DFT results

Crystal; Space group; System; Method; Remark; Deepest defect transition level measured from the nearer of the VBM and CBM (HSE06) [eV]; HSE06 donor transition level of the dopant below the conduction-band minimum [eV]
CdMg₂Se₄Zn; I4̄2m; substitutional bromine on the selenium site; a hydrogen-like model (on r2SCAN+rVV10's band mass); a hydrogen-like estimate; 0.04; 0.04